## Ba₅Pd₂Ag (I4/mcm)
r²SCAN results
ρλ along the worst axis: 68.0 ×10⁻¹⁶ Ω m²

## MgCdZnF6 (P42nm)
HSE06 results
calculated E_g (direct): 6.69 eV
calculated band gap in the presence of spin-orbit coupling: 6.31 eV

## Ti₄GaSnC₂ (P6̄m2)
r²SCAN results
ħω_p (intraband, unscreened): 3.73 eV
minimum unscreened ħω_p over polarizations: 2.75 eV
first (lowest) plasmon energy: 16.11 eV
α_s (opaque sample): 47 %
visible light transmission (VLT) through a 10 nm film: 25 %
hyperbolic bandwidth: 0.00 eV

## ZnTl2Cl2 (I4/mmm)
PBEsol results
enthalpy of formation: -0.45 eV/atom

## Sr(001)/Al-terminated Ti₂AlC(0001) (211 MAX type) interface
r2SCAN+rVV10 results
work of separation (WoS): 1.12 J m⁻²
effective work of adhesion min(W_sep, 2γ_metal): 0.84 J m⁻²
equilibrium wetting angle θ_eq: 0 deg
interfacial distance: 2.71 Å

## orthorhombic copper germanium selenide (010) surface
r²SCAN results
remark: on (010), nearest to Se
r2SCAN E_act for surface dissociation of H₂ (gas-phase initial state): 1.62 eV
r2SCAN TS energy for H₂ dissociation relative to the gas-phase molecule and clean surface: 1.62 eV

## Re₂BeSi₃ (Amm2)
r²SCAN results
shear modulus: 213 GPa
Young's modulus (Y): 499 GPa

## Cd4BeTe5 (I-4)
r2SCAN + SOC results
energy separation between the VBM and the split-off band: 0.85 eV
valence-band spin splitting Δ_v: 0.00 meV
conduction band spin-splitting energy: 0.00 meV

## Pd12AgAl3 (P4/mmm)
r²SCAN results
ħω_p (intraband, unscreened): 4.21 eV
minimum unscreened ħω_p over polarizations: 4.15 eV
quasi-static Q_LSPR (−ε_1/ε_2) at 633 nm: 0.41
α_s (opaque sample): 33 %
visible light transmission (VLT) through a 10 nm film: 23 %
hyperbolic bandwidth: 0.00 eV

## Sc₄Sb₃Te (Cmmm), neutral interstitial boron atom, supercell of 32 atoms
PBEsol results
N(E) within ~0.4 eV of E_F: 0.391 states/eV per atom

## B₆Sb (R3̄m)
r²SCAN results
shear modulus: 146 GPa
Young's modulus (Y): 340 GPa
Poisson's ratio (μ): 0.16
crystal density: 4.29 g cm⁻³
bulk modulus of elasticity: 166 GPa
universal anisotropy: 0.06

## KCeZnTe3 (Cmcm)
r2SCAN+rVV10 shifted to the HSE06 gap results
calculated optical absorption onset relative to E_g: 0.74 eV
absorption threshold for vertical transitions at α = 10 μm⁻¹: 3.46 eV
α_dir(589 nm): 0.00 per μm
photovoltaic efficiency limit of a 0.5 μm film from direct optical transitions: 5.0 %

## NiCoCr₄S₈ (F4̄3m)
r²SCAN results
remark: may be too low, without LO-TO splitting
highest phonon frequency ω_max: 390 1/cm

## AgAlGaS₃Br (Pm), SL with (m, n) = (2, 2)
r2SCANh results
calculated band-gap energy: 2.68 eV

## K3Np2TiS6 (C2/m)
r2SCAN shifted to the HSE06 gap results
calculated optical absorption onset relative to E_g: 0.26 eV
absorption threshold for vertical transitions at α = 10 μm⁻¹: 1.45 eV
photovoltaic efficiency limit of a 0.5 μm film from direct optical transitions: 25.5 %

## triclinic Mg₂V₂O₇(001) on trigonal BaMg₂As₂(0001)
r2SCAN+rVV10 results
work of interfacial separation: 0.828 J m⁻²
shortest nearest-neighbor distance across the interface: 1.98 Å
interfacial dipole: 0.425 eV